YMg5Pt2 (Immm, no. 71) by r2SCAN meta-GGA → atomic volume 21 Å3/atom
BaSr3Sb2O (I4mm), electrons by HSE06 + SOC → Seebeck coefficient S at T = 900 K and doping concentration 1e+18 cm⁻³ -485 μV/K, Seebeck coefficient S at T = 900 K and doping concentration 1e+19 cm⁻³ -291 μV/K, Seebeck coefficient S at T = 900 K and doping concentration 1e+20 cm⁻³ -125 μV/K
Pu2SeCl2 (R-3m, no. 166) by r²SCAN+rVV10 → lattice strain on going from bulk to free-standing monolayer -0.3 %, layer-to-layer distance in the crystal 9.71 Å, shortest distance between atoms in adjacent layers 3.62 Å
Ba5Sn2 (C2/c) by r2SCAN meta-GGA → ρ_calc 4.60 g cm⁻³